Computed values

Calculations on CuGaMg2Se4 [Ama2] with r2SCAN yield a unit-cell volume (32 atoms) of 768.9 Å³ and a volume per atom of 24.03 Å³.
With SevenNet-l3i5 (machine-learned potential), we obtain for Ag2ClF2 [Fddd] a cell volume of 720.4 Å³ and a number of formula units Z of 8.
Calculations on IrLa2Y [Pnma] with r2SCAN yield a unit-cell volume (Z = 4) of 486.4 Å³ and a volume per atom of 30.40 Å³.
With GFN1-xTB (tight binding), we obtain for GaAlP2 [R3m] a volume of the unit cell (hexagonal axes) of 262.9 Å³ and a number of formula units Z of 3.
Calculations on B2 NiAl [Pm-3m] with PET-OMat-S (machine-learned potential) yield a volume of the unit cell (Z = 1) of 24.03 Å³.
Calculations on zinc-blende AlP [F-43m] with LDA yield a conventional cell volume (Z = 4) of 161.3 Å³ and a volume per atom of 20.16 Å³.
With BEEF-vdW, we obtain for Ta2AgGa5 [P4/mmm] a unit cell volume of 134.7 Å³, a number of formula units Z of 1 and a volume per atom of 16.84 Å³.
Calculations on ScZrGa2 [Pmmm] with PET-OMAD-S (machine-learned potential) yield a unit cell volume of 72.14 Å³ and a number of atoms in the cell of 4.
Calculations on SSe3SnTi [Pm] with rev-vdW-DF2 yield a volume of the conventional unit cell (Z = 1) of 142.3 Å³ and a volume per atom of 23.71 Å³.
With LDA, we obtain for MgIn6Sn2 [P-3m1] a unit cell volume of 223.6 Å³ and a number of formula units Z of 1.
Calculations on As3Be2PPb2 [C2] with N12 yield a cell volume of 352.8 Å³ and a number of formula units Z of 2.
With r2SCAN+D3(BJ), we obtain for Nb2OS3 [Pm] a unit-cell volume of 110.8 Å³, a number of atoms in the cell of 6 and a volume per atom of 18.47 Å³.
With AM05, we obtain for Ba3GeO [Pm-3m] a unit cell volume of 153.3 Å³ and a number of formula units Z of 1.
Calculations on rock-salt BaTe with PBE yield a cell volume V of 352.7 Å³ and a number of atoms in the cell of 8.
Calculations on Zn4HfN4 [Cmcm] with r2SCAN yield a cell volume (Z = 4) of 442.4 Å³ and a volume per atom of 12.29 Å³.
With r2SCAN0, we obtain for Hf2O6RbY [C2/m] a cell volume of 1926 Å³, a number of formula units Z of 12 and a volume per atom of 16.05 Å³.
Calculations on AlGa2N4Sb [P-42m] with PBEsol yield a cell volume of 102.2 Å³ and a number of formula units Z of 1.
With PBE, we obtain for RbGeI3 [P21/m] a volume of the conventional unit cell (Z = 2) of 463.1 Å³.
Calculations on C2H3MnN9O [P21/c] with r2SCAN+rVV10 yield a unit cell volume of 623.4 Å³, a number of atoms in the cell of 64 and a volume per atom of 9.740 Å³.
With PBEsol, we obtain for PdRuSi [P-62m] a unit-cell volume of 123.4 Å³ and a number of atoms in the cell of 9.
Calculations on Co2FePd5 [Pm] with MACE-MPA-0 (machine-learned potential) yield a unit cell volume of 112.9 Å³, a number of atoms in the cell of 8 and a volume per atom of 14.11 Å³.
With HSEsol, we obtain for SrMgAuAg [R3m] a cell volume (hexagonal axes, Z = 3) of 300.9 Å³ and a volume per atom of 25.07 Å³.
With Vashishta (force field), we obtain for 4H-SiC [P63mc] a unit cell volume (Z = 4) of 82.36 Å³.
With SevenNet-l3i5 (machine-learned potential), we obtain for BPd2 [Pnnm] a cell volume V (6 atoms) of 77.98 Å³.
With r2SCAN+rVV10, we obtain for Mn3Ga2Al [Cmmm] a unit cell volume (12 atoms) of 159.6 Å³ and a volume per atom of 13.30 Å³.
With HSE06, we obtain for BeSnPBi [Cc] a volume of the unit cell (16 atoms) of 391.1 Å³ and a volume per atom of 24.45 Å³.
With AM05, we obtain for BCr [Cmcm] a unit-cell volume of 64.96 Å³ and a number of atoms in the cell of 8.
Calculations on cubic NSc with PBE yield a conventional cell volume (8 atoms) of 91.80 Å³ and a volume per atom of 11.48 Å³.
With r2SCAN, we obtain for Hf3O8Sn [C222] a cell volume V of 331.7 Å³ and a number of atoms in the cell of 24.
Calculations on Cu2MgS2SeSiTe [Cc] with r2SCAN yield a volume of the unit cell (32 atoms) of 696.9 Å³.
With r2SCAN+rVV10, we obtain for Cs4S4U [I-42m] a conventional cell volume of 712.3 Å³ and a number of atoms in the cell of 18.
With PBEsol, we obtain for D022 Ni3V a unit-cell volume (8 atoms) of 86.09 Å³.